formula  symmetry  case  theory  result
Mg2Al2Se3S2  P-3m1  at 600 K  r²SCAN+rVV10  50% thermal conductivity accumulation frequency 73 cm^-1; 90% thermal conductivity accumulation frequency 127 cm^-1
Hg₂AgPd₅(001) surface  P4/mmm, no. 123  -  r2SCAN  workfunction 4.5 eV